At the PBEsol+DMFT at 600 K level, alpha′-NaV₂O₅ shows a proportion of states on the magnetic ions at the poorer edge of the DMFT band gap, defined as 0 if the gap is absent or set by a broad band of 0.00 %.

According to r2SCAN+rVV10, Cu₃Al (100)/gallium arsenide (110) has a d_min (film–substrate) of 2.38 angstrom and an interface dipole potential of 0.44 eV.

At the HSE level, a scandium–aluminum defect pair (Sc_{Hf}–Al_{Hf}) in ordered Hf₀.₅Zr₀.₅O₂ (Pc) (ordered alloy) shows a metastable (2-/-) thermodynamic transition level above the valence band edge of 1.32 eV and a metastable (2-/-) thermodynamic transition level below the conduction band edge of 4.26 eV.

According to r2SCAN shifted to the HSE06 gap, rhombohedral Li4 Np3 S8 (R3̄m) has a static refractive index n(0) of 2.30, a clamped-ion dielectric permittivity ε(∞) of 5.28, a n at 589 nm of 2.46, a birefringence Δn at long wavelengths of 0.224, a birefringence at 589 nm of 0.322 and a direct absorption onset at α = 1 μm⁻¹ of 2.53 eV.

According to r²SCAN, V3Co3Ga2 (Pn-3m) has a net magnetization of 0.33 μB per atom.

According to HSE, antimony substituting for silicon (Sb_{Si}) in glassy N₅₇.₁₄Si₄₂.₈₆ (site average) (remark: this method missed its lab check in oxides; a learned potential made the glass) has an ε_vert(+1→0) − E_VBM of 2.79 eV, an Ec − E_vert(+1→0) of 1.43 eV, an ε_vert(0→+1) − E_VBM of 0.50 eV, an Ec − E_vert(0→+1) of 3.66 eV, an ε_vert(0→-1) − E_VBM of 2.93 eV and an Ec − E_vert(0→-1) of 1.28 eV.

At the r²SCAN level, rhombohedral Ba2 F1 N1 (R3m) shows a dNN(Ba–N) of 2.73 angstrom and a dNN(Ba–F) of 2.93 angstrom.

According to HSE06 with spin–orbit coupling, holes in orthorhombic Cl1 Ga1 Te1 (Pnnm) has a S (900 K, doping 1e+18 cm⁻³) of 616 μV K⁻¹, a S (900 K, doping 1e+19 cm⁻³) of 419 μV K⁻¹, a S (900 K, doping 1e+20 cm⁻³) of 232 μV K⁻¹ and a S (900 K, doping 1e+21 cm⁻³) of 96 μV K⁻¹.

According to r²SCAN, orthorhombic Al1 Mg1 Pd1 (Pnma) has a dNN(Pd–Al) of 2.49 angstrom and a dNN(Mg–Pd) of 2.78 angstrom.

At the evGW0@r2SCAN level, triclinic Cl12 Re1 Te2 (P1̄) (uniaxial strain ε = -2.4% along [001]) shows a computed electronic band gap of 2.90 eV.

According to r²SCAN, hexagonal C15 Pr12 Re5 (P6̄2m) has a spectral reflectance R(λ) at 450 nm of 42 %, a spectral reflectance R(λ) at 550 nm of 42 %, a spectral reflectance R(λ) at 633 nm of 43 % and a spectral reflectance R(λ) at 650 nm of 44 %.

At the r2SCAN+rVV10 level, rhombohedral Ba2 Ga1 Ni1 (R3m) shows a ρ_calc of 4.77 g/cc.

According to GGA-PBEsol, monoclinic B2 Mo1 Ta1 (C2) has a mean density of states in a window of roughly ±0.4 eV centred on EF of 0.350 states/eV per atom.

At the HSE06 with spin–orbit coupling level, tetragonal silver orthosilicate (P4₂/n) shows an undoped a-axis Seebeck coefficient at 900 K of -345 μV K⁻¹ and an intrinsic Seebeck coefficient along the c axis at 900 K of -385 μV K⁻¹.

At the r2SCAN shifted to the HSE06 gap level, Ca2LaTaO6 (R-3) shows a static refractive index n(0) of 1.96, a clamped-ion dielectric permittivity ε(∞) of 3.85, a n at 589 nm of 2.00, a birefringence Δn at long wavelengths of 0.018, a birefringence at 589 nm of 0.018 and a νd of 35.

According to r2SCAN with HSE06 band edges, cobalt substituting for copper (Co_{Cu}) in triclinic Cu1 O8 W2 Y1 (P1̄) (remark: further charges may be stable) has a zero-phonon line (ZPL) for hole capture at q = 0 of 1.45 eV, a Franck-Condon shift dFC for capture of a hole by a center of charge 0 of 0.60 eV, an average phonon energy for hole capture in charge state 0 of 54 meV, a classical hole capture barrier from the configuration coordinate diagram (initial charge 0) of 0.30 eV, an emission peak energy for radiative hole capture in charge state 0 of 0.85 eV and a FWHM at 300 K of the luminescence from hole capture by a centre of charge 0 of 0.48 eV.

According to r²SCAN, orthorhombic ordered Mg₀.₅Cd₀.₅S (Pmn2₁) has an elastic modulus c11 of 103 GPa, an elastic modulus c12 of 26.8 GPa, an elastic modulus c13 of 30.1 GPa, an elastic modulus c22 of 77.2 GPa, an elastic modulus c23 of 41.3 GPa and an elastic modulus c33 of 115 GPa.

At the r²SCAN level, monoclinic Au1 Ge4 Pt2 (C2/m) shows a L* (CIELAB colour) of 82, an a* value of 2, a b* of 3 and a C* (CIELAB color) of 3.

According to WC, hexagonal Ag1 Ga3 Pd1 Rh1 Y3 (P6̄) (uniaxial strain ε = -0.75% along [112̄0]) has a mean density of states in a window of roughly ±0.2 eV centred on EF of 0.812 states/eV per atom.

According to r2SCAN+D3(BJ)-ATM, BaLu2O4 (Fd-3m) has a heat of formation of -3.57 eV per atom.

At the r²SCAN level, Cu2InAlS4 (I-4) shows a vibrational contribution to the free energy at 50 K of 40 meV/atom, a vibrational contribution to the free energy at 100 K of 37 meV/atom, a vibrational contribution to the free energy at 200 K of 20 meV/atom, a vibrational contribution to the free energy at 298 K of -6 meV/atom, a vibrational contribution to the free energy at 600 K of -128 meV/atom and a vibrational contribution to the free energy at 1000 K of -348 meV/atom.

According to GGA-PBEsol, WO3 (P-421m) (-2.25% biaxial strain in the (100) plane, other dimensions held) has a min. optical phonon freq. at Γ (imag. as negative) of -187.2 cm^-1.

At the r²SCAN level, hexagonal Mg4 Pt1 Rh1 Si2 (P6̄m2) shows a spectral reflectance R(λ) at 450 nm of 47 %, a spectral reflectance R(λ) at 550 nm of 50 %, a spectral reflectance R(λ) at 633 nm of 47 % and a spectral reflectance R(λ) at 650 nm of 45 %.

According to r2SCAN with spin–orbit coupling, Rb2Sn2O3 (R-3m) has a conductivity-to-relaxation-time ratio (undoped, a direction, 600 K) of 1.1e-05 ×10¹⁸ per Ω m s, a conductivity-to-relaxation-time ratio (undoped, a direction, 900 K) of 0.0013 ×10¹⁸ per Ω m s, an undoped electrical conductivity over relaxation time along the c axis at 600 K of 7.1e-06 ×10¹⁸ per Ω m s and an undoped electrical conductivity over relaxation time along the c axis at 900 K of 0.00089 ×10¹⁸ per Ω m s.